Simulation summary

1. Ca2 Mg1 O3 [No. 164]: DFT-r2SCAN max. phonon frequency 613 cm^-1, highest LO phonon frequency at Γ 613 cm^-1, ⟨ω_ph⟩ 318 cm^-1, Debye temperature from the mean lattice vibrational frequency 611 K, maximum phonon gap 0 cm^-1, zero-point energy correction 59.2 meV/atom
2. K1 Mn1 Na1 O2 [No. 66]: r2SCAN+U max. phonon frequency 606 cm^-1, ⟨ω_ph⟩ 243 cm^-1, Debye temperature from the mean lattice vibrational frequency 466 K, maximum phonon gap 10 cm^-1, zero-point energy correction 45.2 meV/atom, mass-specific isochoric heat capacity at 298 K 0.731 J/g·K
3. La2 S5 Ti1 [No. 62]: DFT-r2SCAN max. phonon frequency 358 cm^-1, highest LO phonon frequency at Γ 358 cm^-1, ⟨ω_ph⟩ 199 cm^-1, Debye temperature from the mean lattice vibrational frequency 382 K, maximum phonon gap 0 cm^-1, zero-point energy correction 37.1 meV/atom
4. Mn1 Pt7 [No. 225]: DFT-r2SCAN max. phonon frequency 203 cm^-1, ⟨ω_ph⟩ 126 cm^-1, Debye temperature from the mean lattice vibrational frequency 242 K, maximum phonon gap 0 cm^-1, zero-point energy correction 23.4 meV/atom, mass-specific isochoric heat capacity at 298 K 0.136 J/g·K
5. Au1 Bi1 Rb2 [No. 63]: r2SCAN+rVV10 max. phonon frequency 155 cm^-1, highest LO phonon frequency at Γ 155 cm^-1, ⟨ω_ph⟩ 66 cm^-1, Debye temperature from the mean lattice vibrational frequency 126 K, maximum phonon gap 25 cm^-1, zero-point energy correction 12.2 meV/atom
6. Ba2 Ca1 Cu1 F14 Ga2 [No. 15]: DFT-r2SCAN max. phonon frequency 582 cm^-1, highest LO phonon frequency at Γ 582 cm^-1, ⟨ω_ph⟩ 262 cm^-1, Debye temperature from the mean lattice vibrational frequency 503 K, maximum phonon gap 26 cm^-1, zero-point energy correction 48.8 meV/atom
7. CaMg5P4 [P-3m1]: DFT-r2SCAN max. phonon frequency 411 cm^-1, highest LO phonon frequency at Γ 411 cm^-1, ⟨ω_ph⟩ 234 cm^-1, Debye temperature from the mean lattice vibrational frequency 449 K, maximum phonon gap 0 cm^-1, zero-point energy correction 43.5 meV/atom
8. Bi2 O6 Te1 [No. 14]: DFT-r2SCAN max. phonon frequency 702 cm^-1, highest LO phonon frequency at Γ 702 cm^-1, ⟨ω_ph⟩ 338 cm^-1, Debye temperature from the mean lattice vibrational frequency 648 K, maximum phonon gap 11 cm^-1, zero-point energy correction 62.8 meV/atom
9. K2LiCoH6 [P-3m1]: DFT-r2SCAN max. phonon frequency 1758 cm^-1, ⟨ω_ph⟩ 734 cm^-1, Debye temperature from the mean lattice vibrational frequency 1408 K, maximum phonon gap 435 cm^-1, zero-point energy correction 136.5 meV/atom, mass-specific isochoric heat capacity at 298 K 0.832 J/g·K
10. B3 H12 K1 Sr1 [No. 33]: DFT-r2SCAN max. phonon frequency 2451 cm^-1, highest LO phonon frequency at Γ 2451 cm^-1, ⟨ω_ph⟩ 1023 cm^-1, Debye temperature from the mean lattice vibrational frequency 1963 K, maximum phonon gap 1038 cm^-1, zero-point energy correction 190.3 meV/atom
11. Mn2 O8 Pb1 Sn1 [No. 65]: r2SCAN+U max. phonon frequency 772 cm^-1, ⟨ω_ph⟩ 381 cm^-1, Debye temperature from the mean lattice vibrational frequency 731 K, maximum phonon gap 0 cm^-1, zero-point energy correction 70.9 meV/atom, mass-specific isochoric heat capacity at 298 K 0.394 J/g·K
12. (C8H14N2)Br2 [No. 2]: r2SCAN+rVV10 max. phonon frequency 3225 cm^-1, highest LO phonon frequency at Γ 3219 cm^-1, ⟨ω_ph⟩ 1245 cm^-1, Debye temperature from the mean lattice vibrational frequency 2388 K, maximum phonon gap 1398 cm^-1, zero-point energy correction 231.5 meV/atom
13. DySI [Pmmn]: r2SCAN+rVV10 max. phonon frequency 341 cm^-1, highest LO phonon frequency at Γ 337 cm^-1, ⟨ω_ph⟩ 141 cm^-1, Debye temperature from the mean lattice vibrational frequency 271 K, maximum phonon gap 39 cm^-1, zero-point energy correction 26.3 meV/atom